r²SCAN+rVV10 gives hexagonal K3Bi (No. 194) a bulk modulus of 12 GPa.

r²SCAN predicts that ScTaCo2 (P4/mmm) has a bulk modulus of 149 GPa.

r²SCAN predicts that CrPt2Cu (No. 123) has a bulk modulus of 207 GPa.

PET-OMat-S (machine-learned potential) gives K3SH (No. 221) a bulk modulus of 16 GPa.

r²SCAN predicts that TaNb2Sb (Ama2) has a bulk modulus of 187 GPa.

r²SCAN gives Hf5B6 (No. 65) a bulk modulus of 215 GPa.

MACE-MPA-0 (machine-learned potential) predicts that La2RhIn4Ge2 (No. 139) has a bulk modulus of 63 GPa.

r²SCAN predicts that LaPd4Au2 (No. 139) has a bulk modulus of 139 GPa.